Computed values

calcite-type VBO3 (R-3c), at 600 K; r2SCAN+U; frequency below which heat is carried (50%) 154 cm-1; frequency below which heat is carried (90%) 300 cm-1
Bi4O7 (P-1, #2), at a temperature of 300 K; r²SCAN; frequency below which heat is carried (50%) 39 cm-1; frequency below which heat is carried (90%) 306 cm-1
Gd2Ti4O11 (C2/c), at 300 K; r²SCAN; frequency below which heat is carried (50%) 53 cm-1; frequency below which heat is carried (90%) 221 cm-1
BiAlO3 (Pcca, #54), at a temperature of 300 K; r²SCAN; frequency below which heat is carried (50%) 51 cm-1; frequency below which heat is carried (90%) 314 cm-1
AcPaS4 (P4/mmm, #123), at a temperature of 600 K; r2SCAN+rVV10; frequency below which heat is carried (50%) 48 cm-1; frequency below which heat is carried (90%) 200 cm-1
Cu3TaSe2S2 (Cmm2, #35), at a temperature of 600 K; r²SCAN; frequency below which heat is carried (50%) 36 cm-1; frequency below which heat is carried (90%) 66 cm-1
calcite-type aluminium orthoborate, at a temperature of 300 K; r²SCAN; frequency below which heat is carried (50%) 211 cm-1; frequency below which heat is carried (90%) 376 cm-1
wurtzite beryllium sulphide, at a temperature of 600 K; r²SCAN; frequency below which heat is carried (50%) 157 cm-1; frequency below which heat is carried (90%) 267 cm-1
Cu2SnSeS2 (Cmc2_1, #36), at a temperature of 300 K; r²SCAN; frequency below which heat is carried (50%) 31 cm-1; frequency below which heat is carried (90%) 58 cm-1
zinc germanium diarsenide (P-4m2, #115), at a temperature of 300 K; r²SCAN; frequency below which heat is carried (50%) 51 cm-1; frequency below which heat is carried (90%) 112 cm-1
ZnSiAsP (Cc, #9), at a temperature of 300 K; r²SCAN; frequency below which heat is carried (50%) 48 cm-1; frequency below which heat is carried (90%) 102 cm-1
Sn3O4 (P42/mbc), at 300 K; r²SCAN; frequency below which heat is carried (50%) 36 cm-1; frequency below which heat is carried (90%) 166 cm-1